Calculated properties

Compound  Symmetry  System  Functional  Electron transport effective mass at 600 K and a carrier density of 10²¹ cm⁻³ [m_e]  Electron complexity factor at 600 K and n = 10²¹ cm⁻³  Maximum n-type power factor along the best axis at 600 K (τ = 10 fs) [μW/(cm K²)]  Conductivity mass for p-type doping of 10²¹ cm⁻³ at 600 K [m_e]  Nv*K* at 600 K for a hole density of 10²¹ cm⁻³  Maximum p-type power factor along the best axis at 600 K (τ = 10 fs) [μW/(cm K²)]
Ni2Hf2SeS3  P3m1  temperature: 600, doping: 21  DFT-r2SCAN  1.30  4.7  70.6  0.79  0.6  14.1